Computed values

formula & space group & case & functional & remark & result \\
\hline
TaNb2Se6H3 & Cc & - & PET-OMAD-S (machine-learned potential) & doubtful: it includes the strain energy of another functional's geometry & formation energy per atom -0.8 eV per atom \\
Cu4GaP10 & R3m & Co_Cu (6-fold site), substitution level 1/8 & r2SCAN+rVV10 & - & electronic DOS in a window of about ±0.4 eV centered on the Fermi energy 0.261 states/eV per atom; electron spin polarization in an energy window around EF 0.91 %; total magnetization of the cell 2.82 μB; largest local magnetic moment (spin contribution) 2.137 μB \\